Computed values

Crystal; Space group; Case; Method; Result
MnRh4CuIn2; P4/mmm; -; DFT (r2SCAN); average volume per atom 14.9 Å^3/atom
K2NiFe(CN)6; Fm-3m; -; DFT (r2SCAN); "ηQ(N) 0.00; magnitude of e²qQ/h at the N site 2.67 MHz; highest N NQR frequency 2.01 MHz"
Ba4IrO6; R-3c; (12-32) surface; r2SCAN+rVV10; surface energy σ 1.02 J m-2
ZnHg2TeSSe; P2_1; -; HSE12; calculated minimum direct band gap 1.147 eV